1. Al2Ag4TiSc [P4/mmm, No. 123]: DFT (r2SCAN) (ρλ)_max (worst transport axis) 20.1 ×10⁻¹⁶ Ω m²
2. Ni2CaO4 [I41/amd, No. 141]: r2SCAN+U Bader partial charge averaged over Ca sites 1.57 e, Bader partial charge averaged over Ni sites 1.44 e, Bader partial charge averaged over O sites -1.11 e